First-principles data

1. Ru₂Cu₄Si [Cmc2₁]: r2SCAN volumetric mass density 9.46 g/cm^3, signed distance to the hull of all other phases (positive above) 57 meV/atom, crystal binding energy relative to isolated atoms 4.82 eV/atom, density of states at the Fermi level 0.53 per eV per atom
2. Sc₂WN₄ [Fd3̄m]: r2SCAN volumetric mass density 6.43 g/cm^3, crystal binding energy relative to isolated atoms 6.44 eV/atom
3. CoFe₃Rh₈O₁₆ [Cm]: r2SCAN+U volumetric mass density 6.93 g/cm^3
4. Sr₂PbO₄ (strontium orthoplumbate) [Pbam]: r2SCAN volumetric mass density 6.75 g/cm^3, signed distance to the hull of all other phases (positive above) -41 meV/atom, crystal binding energy relative to isolated atoms 4.81 eV/atom
5. Mo₃Mn₂Ru₄Zn₂Al [I4/mmm]: r2SCAN volumetric mass density 9.50 g/cm^3, signed distance to the hull of all other phases (positive above) 108 meV/atom, crystal binding energy relative to isolated atoms 4.71 eV/atom, density of states at the Fermi level 0.48 per eV per atom
6. AlGeVO₅ [Pnma]: r2SCAN volumetric mass density 4.05 g/cm^3, signed distance to the hull of all other phases (positive above) 46 meV/atom, crystal binding energy relative to isolated atoms 5.80 eV/atom
7. SrCa₂O₃ [P3̄m1]: r2SCAN volumetric mass density 4.02 g/cm^3, signed distance to the hull of all other phases (positive above) 25 meV/atom, crystal binding energy relative to isolated atoms 5.53 eV/atom
8. PtMnPb₂O₆ [R3̄]: r2SCAN volumetric mass density 10.39 g/cm^3, average nearest-neighbour interatomic distance 2.064 angstrom, length of lattice vector a 5.620 angstrom, length of lattice vector c 13.32 angstrom, average distance from the Mn site to its 6 nearest neighbors 1.957 angstrom
9. CoB2O3F(NO3) [R3]: r2SCAN+U+rVV10 volumetric mass density 2.99 g/cm^3, signed distance to the hull of all other phases (positive above) 45 meV/atom
10. KMn4GaSe2 [P4/mmm]: r2SCAN volumetric mass density 4.62 g/cm^3, signed distance to the hull of all other phases (positive above) 84 meV/atom, crystal binding energy relative to isolated atoms 3.37 eV/atom
11. a-ZrO₂-TiO₂-Ta₂O₅-Lu₂O₃ (molar ratio 52.3:31.4:12.2:4.1): r2SCAN+rVV10 (remark: a learned potential made the glass) specific mass 6.05 g/cm^3
12. Ti₃Mn₂Rh [P4/mmm]: r2SCAN volumetric mass density 7.22 g/cm^3, signed distance to the hull of all other phases (positive above) 11 meV/atom, crystal binding energy relative to isolated atoms 4.74 eV/atom, density of states at the Fermi level 0.45 per eV per atom